{"formula": "HfZr3Sn2S4Se8", "sg": "Cm, No. 8", "xc": "rev-vdW-DF2", "volume of the unit cell [Å³]": 880.4, "number of atoms in the cell": 36, "volume per atom [Å³]": 24.46}
{"formula": "B4 magnesia", "xc": "GGA-PBEsol", "volume of the unit cell (4 atoms) [Å³]": 47.33}
{"formula": "MnCo5Al4", "sg": "R-3m, No. 166", "xc": "r2SCAN meta-GGA", "volume of the unit cell (hexagonal axes) [Å³]": 342.3, "number of atoms in the cell": 30}
{"formula": "SiPH6F", "sg": "R3m", "xc": "rev-vdW-DF2", "volume of the unit cell (hexagonal axes) [Å³]": 386.8, "number of formula units Z": 3, "volume per atom [Å³]": 14.33}
{"formula": "CdHg2Te3", "sg": "Cmc21", "xc": "r2SCAN meta-GGA", "volume of the unit cell [Å³]": 852.0, "number of atoms in the cell": 24}
{"formula": "NaVO2", "sg": "C2/m", "xc": "GGA-PBE", "volume of the unit cell [Å³]": 83.54, "number of formula units Z": 2}
{"formula": "HfSnTi2O8", "sg": "P2", "xc": "GGA-PBE", "volume of the unit cell [Å³]": 156.8, "number of formula units Z": 1}
{"formula": "Cu2NiO4", "sg": "Imma, No. 74", "xc": "GGA-PBEsol", "volume of the unit cell [Å³]": 271.5, "number of formula units Z": 4}
{"formula": "Li3Rh2Zn", "sg": "Fddd, No. 70", "xc": "r2SCAN meta-GGA", "volume of the unit cell (48 atoms) [Å³]": 639.8, "volume per atom [Å³]": 13.33}
{"formula": "CsBa2Pd2Si15", "sg": "R3", "xc": "r2SCAN meta-GGA", "volume of the unit cell (hexagonal axes, Z = 6) [Å³]": 2557}
{"formula": "Ge3Hf3N8", "sg": "Pm, No. 6", "xc": "optB88-vdW", "volume of the unit cell (Z = 1) [Å³]": 209.4}
{"formula": "FeCrTe4", "sg": "P2/m, No. 10", "xc": "r2SCAN+rVV10", "volume of the unit cell (Z = 1) [Å³]": 153.0, "volume per atom [Å³]": 25.50}
{"formula": "Sn2CSi", "sg": "R3m, No. 160", "xc": "PET-OMAD-S (machine-learned potential)", "volume of the unit cell (hexagonal axes) [Å³]": 250.1, "number of formula units Z": 3, "volume per atom [Å³]": 20.84}
{"formula": "Cu2Co", "sg": "P-3m1, No. 164", "xc": "HSE06 hybrid DFT", "remark": "doubtful", "volume of the unit cell (Z = 2) [Å³]": 74.49, "volume per atom [Å³]": 12.42}
{"formula": "HfZr3S6Se2", "sg": "R-3m", "xc": "r2SCANh", "volume of the unit cell (hexagonal axes) [Å³]": 871.4, "number of formula units Z": 3, "volume per atom [Å³]": 24.21}
{"formula": "defect chalcopyrite zinc indium telluride", "xc": "r2SCAN+D3", "volume of the unit cell [Å³]": 468.7, "number of formula units Z": 2, "volume per atom [Å³]": 33.48}